Task: estimate the rev-vdW-DF2 result for Hf2N2Te [P63/mmc].
Answer: atomic volume 16.2 Å^3/atom

Task: estimate the r2SCAN meta-GGA result for Ta2FeRu [Fm-3m].
Answer: atomic volume 15.2 Å^3/atom

Q: What does r²SCAN+rVV10 give for NbTcS4 [Pm]?
A: The atomic volume is 18.3 Å^3/atom.

Task: estimate the r²SCAN+U+rVV10 result for PbFe2Cl8 [C2/m].
Answer: atomic volume 27.9 Å^3/atom

Task: estimate the DFT (PBEsol) result for orthorhombic AlZnAg₂Te₄ [Ama2].
Answer: atomic volume 29.4 Å^3/atom

Task: estimate the HSE06 hybrid DFT result for rhombohedral NbTi₃C₂N₂ [R3m].
Answer: atomic volume 9.9 Å^3/atom

Q: What does r2SCAN meta-GGA give for monoclinic OsNa₂Rb₂O₆ [C2/m]?
A: The atomic volume is 16.3 Å^3/atom.

Task: estimate the r2SCAN meta-GGA result for hexagonal In₃NiSr₃Ge₂ [P-62m].
Answer: atomic volume 25.0 Å^3/atom